Calculated properties

We ran GAM on InGa₂AlSb₄ (R3m, rhombohedral) and found that its unit cell volume (hexagonal axes) is 793.6 Å³ and its number of formula units Z is 3.